DFT results

Q: What does SevenNet-0 (machine-learned potential) give for CrAg7 [I4/mmm] (remark: not the ground state)?
A: The unit cell volume (16 atoms) is 287.3 Å³ and the volume per atom is 17.96 Å³.

Task: estimate the r2SCAN result for SnSi2N4 [P21/m].
Answer: unit-cell volume (14 atoms) 172.1 Å³

Q: What does r2SCAN+D4 give for (P4S4)(NH3)2 [P1]?
A: The unit cell volume is 265.6 Å³, the number of atoms in the cell is 16 and the volume per atom is 16.60 Å³.

Task: estimate the PET-MAD-S 1.6 (machine-learned potential) result for ScInN2 [P4/mmm].
Answer: unit-cell volume 47.93 Å³ and number of formula units Z 1

Task: estimate the r2SCAN result for K2ZnSn2Se6 [P4/ncc].
Answer: volume of the unit cell (Z = 4) 1354 Å³

Q: What does MACE-MPA-0 (machine-learned potential) give for ScTaO4 (scandium tantalate) [I41/a]?
A: The unit cell volume is 269.6 Å³ and the number of formula units Z is 4.

Q: What does PBEsol give for NiAg2In [I4/mmm]?
A: The volume of the conventional unit cell (8 atoms) is 127.4 Å³.

Q: What does optB88-vdW give for HfTeSe [P3m1]?
A: The cell volume (Z = 1) is 86.18 Å³ and the volume per atom is 28.73 Å³.